Simulation summary

Crystal	Symmetry	System	Method	Result
ZrTiZnGa	I-4m2, #119	(001)-plane biaxial strain: -2.4%	GGA-PBEsol	near-Fermi-level density of states (DOS, window half-width ≈ 0.2 eV) 0.761 states/eV per atom; mean Fermi velocity ⟨v_F⟩ 3.701 10⁵ m/s; E_strain 8.494 meV/atom; average of the two in-plane principal stresses (tension taken as positive) -3.393 GPa
Co2NiSi2	R3m, #160	-	HSE12	near-Fermi-level density of states (DOS, window half-width ≈ 0.2 eV) 0.311 states/eV per atom
(010) La3NiSi3 surface	Imm2, #44	slab thickness = 4.3 Å	EV93	near-Fermi-level density of states (DOS, window half-width ≈ 0.2 eV) 1.078 states/eV per atom
AuInTe4	C2/m, #12	biaxially strained by +3% in the (001) plane, cell otherwise fixed	optB86b-vdW	near-Fermi-level density of states (DOS, window half-width ≈ 0.2 eV) 0.540 states/eV per atom
YHf2N3	P-3m1, #164	-	GGA-PBEsol	near-Fermi-level density of states (DOS, window half-width ≈ 0.2 eV) 0.245 states/eV per atom; G_VRH 167.9 GPa; Young's modulus (Voigt–Reuss–Hill average) 409.4 GPa; single-crystal elastic constant C11 455.7 GPa; single-crystal elastic constant C12 122.6 GPa; single-crystal elastic constant C13 147.9 GPa
(100) Ti2VC3 surface	I4/mmm, #139	slab thickness = 9.0 Å	HSE	near-Fermi-level density of states (DOS, window half-width ≈ 0.2 eV) 0.290 states/eV per atom
Ba2PtCu	P21/m, #11	-	r²SCAN	near-Fermi-level density of states (DOS, window half-width ≈ 0.2 eV) 0.601 states/eV per atom; G_VRH 14.83 GPa; Young's modulus (Voigt–Reuss–Hill average) 37.97 GPa; relative energy E_rel (reference: R3m structure) 18.57 meV/atom; Poisson's ratio (Hill) 0.280; longitudinal wave speed c_L in a polycrystal 2.601 km/s
Sn3GeSi2	Cm, #8	-	rMS-RPBEl	near-Fermi-level density of states (DOS, window half-width ≈ 0.2 eV) 0.034 states/eV per atom